Simulation summary

KLuS2 (space group P63/mmc); r²SCAN; formation energy: -2.13 eV/atom